First-principles data

Within DFT-r2SCAN, Ti5S8 [No. 12] is found to have a bulk modulus B_0 of 73 GPa. KBaMn4P4 [No. 65] was studied in DFT-r2SCAN, where its bulk modulus B_0 equals 45 GPa. Within r2SCAN+rVV10, Mn2HfSe6 [C2/m] is found to have a bulk modulus B_0 of 34 GPa. Within DFT-r2SCAN, UNi4Al [F-43m] is found to have a bulk modulus B_0 of 174 GPa. KAl9O14 [No. 14] was studied in DFT-r2SCAN, where its bulk modulus B_0 equals 165 GPa. C12H24INaO6 [No. 148] was studied in r2SCAN+rVV10, where its bulk modulus B_0 equals 16 GPa. LaAsO3 [No. 160] was studied in DFT-PBEsol, where its bulk modulus B_0 equals 52 GPa. Within DFT-r2SCAN, La6ZnGa5 [No. 71] is found to have a bulk modulus B_0 of 55 GPa. Within PET-OMat-S (machine-learned potential), BaPdSb [No. 194] is found to have a bulk modulus B_0 of 50 GPa. AuAgCu [Imm2] was studied in DFT-PBEsol, where its bulk modulus B_0 equals 149 GPa. Cs2SrThSe4 [No. 10] was studied in r2SCAN+rVV10, where its bulk modulus B_0 equals 34 GPa. Within r2SCAN+rVV10, Ba2La3S6 [No. 12] is found to have a bulk modulus B_0 of 51 GPa. K4(H3PO4)(HSO4)2(SO4) [No. 1] was studied in DFT-r2SCAN, where its bulk modulus B_0 equals 27 GPa. Within PET-OMAD-S (machine-learned potential), MgTaGe [No. 129] is found to have a bulk modulus B_0 of 99 GPa. Zr2CrFe3 [No. 166] was studied in SevenNet-0 (machine-learned potential) (remark: not the ground state), where its bulk modulus B_0 equals 135 GPa. Within DFT-PBEsol, Sn3P4 [P-43m] is found to have a bulk modulus B_0 of 43 GPa.